compound  symmetry  functional  result
HfTa3C2  C2/m  r2SCAN meta-GGA  conventional cell volume 344.1 Å³; number of formula units Z 4; volume per atom 14.34 Å³
HfNiSi4  C2/m  DFT-LDA  cell volume V 178.8 Å³; number of formula units Z 2
Ta2CAs  P63/mmc  r2SCAN meta-GGA  cell volume V (Z = 2) 113.6 Å³
BaPdRuO5  Cmcm  r2SCAN meta-GGA  cell volume V 438.4 Å³; number of formula units Z 4
K2PdTeO5  Cmcm  r2SCAN meta-GGA  unit cell volume (36 atoms) 526.0 Å³
Ba3CaSn2Bi2  Fmmm  DFT (PBEsol)  unit cell volume (32 atoms) 1088 Å³; volume per atom 33.99 Å³
Nb4ReAl3  I4/mcm  r2SCAN meta-GGA  unit cell volume (Z = 4) 529.3 Å³
Hg3PbSe4  P-43m  r2SCAN meta-GGA  unit-cell volume (8 atoms) 255.9 Å³